Calculations on In<sub>2</sub>HfZrF<sub>10</sub> (Cm) with DFT-PBEsol yield a unit-cell volume of 588.7 Å³ and a number of formula units Z of 2. With DFT-r2SCAN, we obtain for Mn4SbTe3 (P-43m) a unit-cell volume (Z = 1) of 248.8 Å³. Calculations on Ba4PI5 (C2/m) with PET-OMat-S (machine-learned potential) yield a unit-cell volume of 1003 Å³ and a number of formula units Z of 2. With PW91, we obtain for Au<sub>4</sub>NF (P-43m) a unit-cell volume (6 atoms) of 115.6 Å³. With rVV10, we obtain for GaAl<sub>3</sub>N<sub>3</sub>P (P3m1) a unit-cell volume of 111.1 Å³ and a number of formula units Z of 1. Calculations on B5P2AsBi2 (P1) with DFT-HSE06 yield a unit-cell volume (Z = 1) of 148.8 Å³. With DFT-r2SCAN, we obtain for ringwoodite (magnesium orthosilicate) a unit-cell volume (56 atoms) of 523.6 Å³. Calculations on C<sub>8</sub>H<sub>10</sub>K<sub>2</sub>O<sub>10</sub> (P2<sub>1</sub>/c) with r²SCAN+rVV10 yield a unit-cell volume of 575.4 Å³ and a number of formula units Z of 2. With r²SCAN+rVV10, we obtain for NaMnCl<sub>4</sub> (C2/c) a unit-cell volume (24 atoms) of 560.6 Å³. Calculations on BaMgPdZn (R3m) with DFT-r2SCAN yield a unit-cell volume (hexagonal axes, 12 atoms) of 317.9 Å³. With PET-OMat-S (machine-learned potential), we obtain for Sc3Zr3Ru3Cu2Pt (Imm2) a unit-cell volume of 416.5 Å³ and a number of formula units Z of 2. Calculations on InAl (Pm-3m) with DFT-PBEsol yield a unit-cell volume of 42.67 Å³, a number of atoms in the cell of 2 and a volume per atom of 21.33 Å³. Calculations on KBr<sub>2</sub> (C2/m) with DFT-r2SCAN yield a unit-cell volume (Z = 4) of 470.8 Å³. With HSEsol, we obtain for CsLiSe (P4/nmm) a unit-cell volume (Z = 2) of 167.9 Å³. With DFT-r2SCAN, we obtain for NiRhPt (Cm) a unit-cell volume of 161.4 Å³ and a number of atoms in the cell of 12. Calculations on strontium disilicide (SrSi<sub>2</sub>) (R-3m) with MACE-MPA-0 (machine-learned potential) yield a unit-cell volume (hexagonal axes, Z = 6) of 429.1 Å³. With rev-vdW-DF2, we obtain for FeNbSe<sub>4</sub> (P-6m2) a unit-cell volume (6 atoms) of 121.9 Å³. With DFT (LDA), we obtain for Pd<sub>2</sub>HgNiO<sub>4</sub> (C2/m) a unit-cell volume of 199.9 Å³, a number of atoms in the cell of 16 and a volume per atom of 12.50 Å³. Calculations on MnCu<sub>3</sub> (Pm-3m) with DFT-r2SCAN yield a unit-cell volume (Z = 1) of 49.56 Å³. Calculations on Be<sub>2</sub>CdZn<sub>2</sub>Se<sub>5</sub> (R3m) with DFT-r2SCAN yield a unit-cell volume (hexagonal axes) of 647.7 Å³, a number of formula units Z of 3 and a volume per atom of 21.59 Å³. With DFT-PBE, we obtain for Rh2ZrIn (Fm-3m) a unit-cell volume of 276.3 Å³, a number of atoms in the cell of 16 and a volume per atom of 17.27 Å³. Calculations on Ti<sub>6</sub>TeSe<sub>5</sub> (Cmm2) with rev-vdW-DF2 (remark: doubtful: it relaxed to a cell whose proportions differ from the given one's by over 8%) yield a unit-cell volume of 456.4 Å³, a number of formula units Z of 2 and a volume per atom of 19.01 Å³. With rigid-ion Morse (force field), we obtain for high-pressure clinoenstatite (magnesium metasilicate) a unit-cell volume of 441.7 Å³, a number of atoms in the cell of 40 and a volume per atom of 11.04 Å³. Calculations on HfSnO<sub>4</sub> (Cmmm) with r²SCAN+rVV10 yield a unit-cell volume (12 atoms) of 147.2 Å³.